{"formula": "Nb5Ir", "sg": "Cmmm", "xc": "Ziman's formula (on r2SCAN's electron-phonon coupling, with PBEsol's spin-orbit correction)", "temperature coefficient of the phonon-limited resistivity at 300 K (r2SCAN, with any spin-orbit correction) [% per K]": 0.374}
{"formula": "La₂ScPd₃Sn₄", "sg": "P4̄m2", "xc": "r2SCAN meta-GGA", "mean ε2 over 800–2500 nm (interband only, no Drude term)": 25}
{"formula": "Sr3Mg7Pt4", "sg": "C2/m", "xc": "r2SCAN meta-GGA", "elastic tensor component C44 [GPa]": 33.5, "elastic tensor component C55 [GPa]": 20.0, "elastic tensor component C66 [GPa]": 33.2, "elastic tensor component C15 [GPa]": -3.3, "elastic tensor component C25 [GPa]": 1.5, "elastic tensor component C35 [GPa]": 2.0}
{"formula": "YVB₄ (211)", "sg": "Pbam", "case": "top layer YVB₄, then YVB₄", "xc": "r2SCAN meta-GGA", "outward relaxation of surface Y atoms relative to the slab center [Å]": 0.09, "outward relaxation of surface V atoms relative to the slab center [Å]": -0.09}